Calculated properties

At the a photovoltaic cell's simulation (drift-diffusion, with HSE06's gap and AMSET on r2SCAN's bands) level, half-Heusler ZrPtSn shows a laser power converter efficiency at a wavelength of 638 nm of 0.00 %.